Calculated properties

Formula; Space group; System; Functional; Phonon-limited resistivity at 300 K [μΩ cm]; measured
HfI3; P6_3/mcm, #193; -; PBEsol + SOC; 150.0; -
C15 CaPd2; -; -; DFT-r2SCAN; 20.0; -
InGeSbTe3; P3m1, #156; on the lattice of InGeGaTe3; DFT-PBEsol; 34.9; -
MnPd4Au3; I4/mmm, #139; -; DFT-PBEsol; 4.1; -
Ti4SiSn; C2/m; on the lattice of Ti4AlSn; DFT-r2SCAN; 53.5; -
AgPt2Si; C2/m, #12; on the lattice of RhPt2Si; DFT-PBEsol; 15.5; -
SrLaAg2Ge2; P-3m1, #164; -; DFT-r2SCAN; 56.0; -
Sc2HfO; Cmmm, #65; -; DFT-PBEsol; 45.8; -
V4ZnGeC2; P-6m2; -; DFT-r2SCAN; 57.1; -
Ti2AgAl3; Cmmm, #65; -; DFT-r2SCAN; 17.5; -
SrZnGaN; P4/nmm; -; DFT-PBEsol; 14.7; -
Ti3ZnO; Cmcm, #63; -; DFT-r2SCAN; 45.0; -
Li5Zn4; P-3m1, #164; -; DFT-r2SCAN; 11.3; -
PtTe; R-3m, #166; -; DFT-r2SCAN; 13.0; -
epsilon-TaN; P-62m, #189; -; DFT-PBEsol; 10.9; resistivity 128 μΩ cm (ε)
Y2AgGa; P4/mmm, #123; -; DFT-PBEsol; 34.9; -